Computed values

ScMg3Ag4 (P4/mmm) by r²SCAN -> V_zz at the Sc nucleus -0.62 ×10²¹ V/m², Sc-site field-gradient asymmetry parameter 0.00, magnitude of the Sc quadrupole coupling constant 3.31 MHz, highest-frequency Sc NQR line 0.710 MHz, V_zz at the Ag nucleus -0.41 ×10²¹ V/m², Ag-site field-gradient asymmetry parameter 0.41
CdIn6Cl8 (R-3) by r2SCAN+rVV10 -> V_zz at the Cd nucleus 0.33 ×10²¹ V/m², Cd-site field-gradient asymmetry parameter 0.00, V_zz at the In nucleus -6.44 ×10²¹ V/m², In-site field-gradient asymmetry parameter 0.42, magnitude of the In quadrupole coupling constant 120 MHz, highest-frequency In NQR line 19.7 MHz
La3BiNTe (P21/m) by r2SCAN+rVV10 -> V_zz at the Bi nucleus 25.0 ×10²¹ V/m², Bi-site field-gradient asymmetry parameter 0.21, magnitude of the Bi quadrupole coupling constant 255 MHz, highest-frequency Bi NQR line 42.3 MHz, V_zz at the N nucleus -1.11 ×10²¹ V/m², N-site field-gradient asymmetry parameter 0.38
Zr5Ti (P-62m) by r²SCAN -> V_zz at the Ti nucleus 0.27 ×10²¹ V/m², Ti-site field-gradient asymmetry parameter 0.00, magnitude of the Ti quadrupole coupling constant 1.63 MHz, highest-frequency Ti NQR line 0.350 MHz
Ta4C2SbAs (P-6m2) by r²SCAN -> V_zz at the As nucleus -1.33 ×10²¹ V/m², As-site field-gradient asymmetry parameter 0.00, magnitude of the As quadrupole coupling constant 10.0 MHz, highest-frequency As NQR line 5.02 MHz
PaFeAsN (P4/nmm) by r²SCAN -> V_zz at the Fe nucleus 1.68 ×10²¹ V/m², Fe-site field-gradient asymmetry parameter 0.00, V_zz at the As nucleus -0.17 ×10²¹ V/m², As-site field-gradient asymmetry parameter 0.00, magnitude of the As quadrupole coupling constant 1.31 MHz, highest-frequency As NQR line 0.655 MHz
C9H4N2O4Pb (P21/c) by r2SCAN+rVV10 -> V_zz at the Pb nucleus -22.5 ×10²¹ V/m², Pb-site field-gradient asymmetry parameter 0.31
YbFe2Al10 (Cmcm) by r²SCAN -> V_zz at the Fe nucleus 1.52 ×10²¹ V/m², Fe-site field-gradient asymmetry parameter 0.18